formula	space group	case	theory	remark	result
AlTiNbO6	P4_2nm	-	DFT-r2SCAN	-	ρ 4.72 g/cm³; E_hull (compound itself excluded from the hull) 36 meV/atom; cohesive energy (E_coh) 6.65 eV/atom
RuAsTe(001) surface	P2_1/c	8.8-Å-thick slab	DFT-r2SCAN	-	E_vac − EF 4.62 eV
ScGa on GaAs(110)	-	-	DFT-r2SCAN	-	interfacial energy -0.39 J/m2
CaBi4S7	Cm	conduction-band electrons	r2SCAN + spin-orbit coupling	The undoped crystal's own electrons and holes change the coefficient by 10 μV/K or more up to 10¹⁸ per cm³ at 900 K, and the second set's often at heavier doping and lower temperature too. Those values hang on the gap, and on giving electrons and holes the same relaxation time. r2SCAN usually makes a gap too narrow. HSE06 gives these bands a gap of 1.00 eV	thermopower at 900 K for a doping level of 1e+18 cm⁻³ -376 uV/K; thermopower at 900 K for a doping level of 1e+19 cm⁻³ -328 uV/K; thermopower at 900 K for a doping level of 1e+20 cm⁻³ -146 uV/K; thermopower at 900 K for a doping level of 1e+21 cm⁻³ -51 uV/K
ordered BaSe0.75Te0.25	Pmmm	-	DFT-PBEsol	-	volume 36.8 A^3/atom
Ta3Mo5	R32	-	DFT (LDA)	doubtful: it includes the strain energy of another functional's geometry	E_f 0.03 eV/atom
GaSiO3	P-31m	-	DFT-HSE06	-	computed direct gap Eg^dir 5.44 eV; computed energy gap including spin-orbit interaction 5.44 eV
Cu3VO6	Cmc2_1	temp. 300 K	DFT-r2SCAN	-	median group velocity of heat-carrying phonons 2.0 km/s
Ca6Cu3N5	P4_2mc	-	DFT-r2SCAN	-	E_f -0.76 eV/atom
Zr2Mn5Sn3	R3m	-	DFT-r2SCAN	-	maximum on-site magnetic moment 3.69 μ_B; μ_0M_s 1.04 T; abs((N_↑ − N_↓)/(N_↑ + N_↓)) at EF 25 %; ferromagnetic stabilization energy relative to the lowest competing magnetic order 10 meV per magnetic atom
BaHo2S4	Pnma	-	r2SCAN+rVV10	-	electric field gradient Vzz at Ba 4.08 ×10²¹ V/m²; electric field gradient asymmetry η at the barium nucleus 0.72; Ba NQCC (absolute value) 23.3 MHz; frequency of the uppermost Ba NQR line 12.6 MHz
CrAl	Fd-3m	-	DFT-HSE06	-	computed minimum vertical band gap 1.847 eV; largest single-site spin moment (m_max) 3.082 μ_B
BAsO3	P2_1/c	-	r2SCAN+rVV10	-	highest phonon frequency ω_max 1414 cm⁻¹; frequency of the uppermost LO branch as q → 0 1414 cm⁻¹; phonon band centre 527 cm⁻¹; Debye temperature from the first moment of the phonon density of states 1011 K; maximum phonon gap width Δω_max 232 cm⁻¹; zero-point energy (ZPE) 98.0 meV/atom
C5H8N12O5	P-1	-	r2SCAN+rVV10	-	mean Bader basin volume V_Bader of C 6.7 Å3; mean Bader basin volume V_Bader of H 2.7 Å3; mean Bader basin volume V_Bader of O 14.0 Å3; mean Bader basin volume V_Bader of N 12.8 Å3
double perovskite Sr2CaTeO6	-	temp. 300 K	DFT-r2SCAN	-	median mean free path of heat carriers 27 nm; median group velocity of heat-carrying phonons 3.2 km/s; median lifetime of heat-carrying phonons 8.9 ps
Ti2RuB2	P4/mbm	-	DFT-r2SCAN	-	Ru NQCC (absolute value) 126 MHz; frequency of the uppermost Ru NQR line 37.8 MHz; electric field gradient Vzz at B 0.06 ×10²¹ V/m²; electric field gradient asymmetry η at the boron nucleus 0.55; B NQCC (absolute value) 0.056 MHz; frequency of the uppermost B NQR line 0.030 MHz
Nb3OBr7	P3m1	-	DFT-HSE06	-	computed bandgap energy 1.54 eV
Sr2Fe2OS2Cl2	I4/mmm	-1% uniaxial strain along [001]	r2SCAN+rVV10	-	magnetic moment 0.89 Bohr magnetons per atom
CaMn4Ge6	I-42m	-	DFT-r2SCAN	-	volume 17.5 A^3/atom
Cu2CdGeSe4	Pc	holes	r2SCAN + spin-orbit coupling	The undoped crystal's own electrons and holes change the coefficient by 10 μV/K or more up to 10¹⁸ per cm³ at 300 K, up to 10¹⁹ at 600 K and up to 10²⁰ at 900 K, and the second set's often at heavier doping and lower temperature too. Those values, of which some even have their sign reversed, hang on the gap, and on giving electrons and holes the same relaxation time. r2SCAN usually makes a gap too narrow. HSE06 gives these bands a gap of 0.85 eV	thermopower at 900 K for a doping level of 1e+18 cm⁻³ -117 uV/K; thermopower at 900 K for a doping level of 1e+19 cm⁻³ -43 uV/K; thermopower at 900 K for a doping level of 1e+20 cm⁻³ 259 uV/K; thermopower at 900 K for a doping level of 1e+21 cm⁻³ 134 uV/K
PbZnF6	R-3	-	DFT-r2SCAN	-	average phonon frequency of the Pb atoms 139 cm⁻¹; average phonon frequency of the Zn atoms 189 cm⁻¹; average phonon frequency of the F atoms 278 cm⁻¹
Lu2In3Ga3N8	P3m1	-	DFT-PBEsol	-	hole effective mass mh* harmonically averaged over directions 0.365 m_e; G_VRH 55.26 GPa; isotropic Young's modulus in the Voigt–Reuss–Hill (VRH) scheme 147.1 GPa; stiffness matrix element C11 226.2 GPa; stiffness matrix element C12 100.2 GPa
Cs4SbBr	C2/c	-	r2SCAN+rVV10	-	electric field gradient Vzz at Sb 12.1 ×10²¹ V/m²; electric field gradient asymmetry η at the antimony nucleus 0.27; Sb NQCC (absolute value) 158 MHz; frequency of the uppermost Sb NQR line 46.8 MHz; electric field gradient Vzz at Br -7.32 ×10²¹ V/m²; electric field gradient asymmetry η at the bromine nucleus 0.03
Cu2CdSnSe0.417S3.583	I-42m	random solid solution	DFT-HSE06	-	computed energy gap including spin-orbit interaction 1.02 eV; computed Eg bowing factor 0.02 eV
RhPdCu6	P4/mmm	-	GAM	-	volume 13.3 A^3/atom
tetragonal SnO	-	tin vacancy (V_Sn)	DFT-HSE06	-	total magnetic moment in charge state -2 0 μ_B
HfSnS2Se2	P-3m1	-0.5% isotropic strain within the (0001) plane	rev-vdW-DF2	-	softest optical mode frequency at q = 0 (negative if unstable) 24.57 cm⁻¹
BaAlGeF	P4/nmm	-	DFT-r2SCAN	-	rate of change of the top mode's frequency with pressure 5.6 cm-1/GPa; mode gamma of the highest-energy phonon 0.89; lowest Grüneisen parameter among modes from 50 cm-1 upward -0.2; bulk modulus of elasticity 53 GPa
ScNi6Al6	Immm	-	DFT-r2SCAN	-	electron occupation of the 3d subshell per scandium atom 2.0; occupied Sc 3d band center relative to the Fermi level -2.31 eV; electron occupation of the 3d subshell per nickel atom 8.9; occupied Ni 3d band center relative to the Fermi level -2.30 eV; electron occupation of the 3p subshell per aluminum atom 2.4; occupied Al 3p band center relative to the Fermi level -3.91 eV
ScHf2Co4Si4	Immm	-	DFT-r2SCAN	-	abs(m_spin) on Co (SOC) 0.49 μ_B; net spin magnetic moment including spin–orbit interaction 1.55 μB per formula unit
Dy4CoCd	F-43m	-	DFT-r2SCAN	-	PDOS(EF) of dysprosium 5d orbitals per eV per atom of Dy 0.79; PDOS(EF) of cobalt 3d orbitals per eV per atom of Co 0.34; PDOS(EF) of cadmium 4d orbitals per eV per atom of Cd 0.014
Zr4Ru2In5	P2/m	-	DFT-r2SCAN	-	PDOS(EF) of zirconium 4d orbitals per eV per atom of Zr 0.75; PDOS(EF) of ruthenium 4d orbitals per eV per atom of Ru 0.45; PDOS(EF) of indium 5s orbitals per eV per atom of In 0.033; PDOS(EF) of indium 5p orbitals per eV per atom of In 0.36